First-principles data

Formula  Space group  Theory  Remark  Result
BiMnO3  R3  PBEsol  not the ground state  volume of the conventional unit cell (hexagonal axes) 356.3 Å³; number of atoms in the cell 30
monoclinic GaSb3Se3Te3  No. 6  rVV10  -  volume of the conventional unit cell (Z = 1) 299.6 Å³; volume per atom 29.96 Å³
trigonal lithium hexafluorohafnate  No. 162  r²SCAN-L  -  volume of the conventional unit cell (9 atoms) 96.30 Å³
tetragonal WRuNi2  No. 119  PET-OMat-S (machine-learned potential)  -  volume of the conventional unit cell (Z = 2) 102.8 Å³